* Ba4InP4 [P42/nmc]: r²SCAN+rVV10 resistivity times mean free path along worst axis 38.8 ×10⁻¹⁶ Ω m²
* Ga2MoTi8 [Immm]: r2SCAN meta-GGA field gradient Vzz (Mo) -21.6 ×10²¹ V/m², field gradient's asymmetry (Mo) 0.18, quadrupole coupling size (Mo) 11.5 MHz, highest NQR line (Mo) 3.43 MHz, field gradient Vzz (Ga) 2.11 ×10²¹ V/m², field gradient's asymmetry (Ga) 0.74
* HfO2 [Pbcn]: r2SCAN meta-GGA lattice constant a 4.903 Å, lattice constant b 5.742 Å, lattice constant c 5.223 Å
* Ni5SrP2 [Immm]: r2SCAN meta-GGA states at the Fermi level 0.67 per eV per atom
* VO2 [I4/m]: r²SCAN+U formation energy -2.45 eV per atom; vs measured: VO2 (P21/c): formation enthalpy -172 kcal/mol (298 K)
* Ti2CdCaO6 [P2_1/m]: r²SCANh volume 11.0 Å³ per atom
* InPt2Y2 [Cmmm]: r2SCAN meta-GGA mean Bader basin volume (Y) 15.7 Å³, mean Bader basin volume (Pt) 25.7 Å³, mean Bader basin volume (In) 30.9 Å³
* Sm2Ga2Te [R-3m]: HSE06 hybrid DFT volume 25.4 Å³ per atom
* Ga2Ir [Pnma]: r2SCAN meta-GGA colour CIELAB (L*) 73, colour CIELAB (a*) 2, colour CIELAB (b*) -1, colour CIELAB (C*) 2
* PbSe3 [P21/m]: r²SCAN+rVV10 shifted to the HSE06 gap refractive index at 589 nm (along b) 3.70, refractive index at 589 nm (at 30° from c) 3.63, refractive index at 589 nm (at 14° from a) 4.71
* ZrLiRbF6 [P312]: HSE06 hybrid DFT elastic constant C33 33.08 GPa, elastic constant C44 11.06 GPa, Poisson's ratio (Hill average) 0.301, longitudinal speed of sound in a polycrystal 3.518 km/s, transverse speed of sound in a polycrystal 1.878 km/s, elastic Debye temperature 239.9 K
* Nb2Pd3S8 [P-3m1]: HSE06+D3(BJ) electron effective mass 1.45 electron masses
* NiYSi2(110) surface [Cmcm], spin polarisation off: r2SCAN meta-GGA work function 3.25 eV
* IrScBaO6 [P312]: r2SCAN meta-GGA energy above hull 102 meV/atom, cohesive energy 5.43 eV/atom, density 5.56 g/cm³, formation energy with spin-orbit coupling -2.087 eV/atom
* IrMg2Sc3 [Cmmm]: r2SCAN meta-GGA reflectance (450 nm) 45 %, reflectance (550 nm) 55 %, reflectance (633 nm) 58 %, reflectance (650 nm) 58 %
* Mg2BaGe2 [I4/mmm]: r2SCAN meta-GGA electron phonon coupling lambda 0.22, three lowest branches share of lambda 25 %, superconducting temperature 0.00 K, superconducting temperature anisotropic 0.00 K, Sommerfeld coefficient with phonon enhancement 2.3 mJ/(K² mol of formula units), states of both spins at Fermi level 0.16 per eV per atom
* Hf2NbIn [P4/mmm]: GGA-PBEsol bulk modulus 119 GPa
* RbLi2BrCl2 [Immm], +1.6% uniaxial strain along [010]: r2SCAN meta-GGA energy relative to the unstrained cell 0.432 meV/atom, uniaxial stress, positive in tension 0.352 GPa
* Pb2TlNaCl8 [P2/m]: r²SCAN+rVV10 energy above hull 50 meV/atom, cohesive energy 3.04 eV/atom, density 4.43 g/cm³, formation energy with spin-orbit coupling -1.293 eV/atom
* Sn2As2Te5 [P3m1], P3m1 order with 36% unlike pairs: r²SCAN+rVV10 volume 29.9 Å³ per atom
* Ni2TiSi2 [I4/mmm]: r2SCAN meta-GGA magnetic moment 0.07 μB per atom
* Mn4SiSb2 [I4/mcm]: r2SCAN meta-GGA theoretical band gap with spin-orbit coupling 0.00 eV
* Fe2Si [P4/mmm]: r2SCAN meta-GGA field gradient Vzz (Si) -0.37 ×10²¹ V/m², field gradient's asymmetry (Si) 0.00
* GaZn2Rh [P4/mmm], Cu(Rh), 1 in every 8 substituted: HSE06 hybrid DFT density of states within about 0.4 eV of the Fermi level 0.283 states/eV per atom
* ZnGeO3 [R-3], at the lattice parameters of ZnHfO3: GGA-PBEsol (remark: doubtful) mean electronic relative permittivity 5.297, long-wavelength refractive index (mean over directions) 2.301
* LiMg(NH3)2(BH4)3 [P63/m], (10-10) surface, ending in 2 H over H: r2SCAN meta-GGA surface energy 0.25 J/m²
* GaMgY2 [P4/mmm]: r2SCAN meta-GGA elastic constant (C11) 84.2 GPa, elastic constant (C12) 43.9 GPa, elastic constant (C13) 44.6 GPa, elastic constant (C33) 67.8 GPa, elastic constant (C44) 55.1 GPa, elastic constant (C66) 48.6 GPa
* Mg3TeSe2 [Cmc2_1]: r²SCAN+rVV10 shear modulus 15 GPa, Young's modulus 41 GPa
* Zn3Au4Sc2 [C2/m]: r2SCAN meta-GGA mean Bader charge (Sc) 1.67 e, mean Bader charge (Au) -1.05 e, mean Bader charge (Zn) 0.28 e
* rhombohedral Ga2O3(0001)/fcc Au(111) interface: r²SCAN+rVV10 (remark: this method missed its lab check) static permittivity of the film's bulk crystal along the normal 17.9, electronic permittivity of the film's bulk crystal along the normal 3.95
* AuCuBa2 [Pmc2_1]: PBEsol + SOC plasma energy 2.2 eV, root mean square Fermi speed 0.31 ×10⁶ m/s, states of both spins at Fermi level 0.62 per eV per atom, electron phonon coupling lambda 0.31, transport electron phonon coupling 0.31, phonon energy below which half of the transport coupling lies 7.6 meV
* YPt2Ge3 [C2/m]: r2SCAN meta-GGA states at the Fermi level per eV per atom of its element (Y 4d) 0.36, states at the Fermi level per eV per atom of its element (Pt 5d) 0.13, states at the Fermi level per eV per atom of its element (Ge 4s) 0.039, states at the Fermi level per eV per atom of its element (Ge 4p) 0.21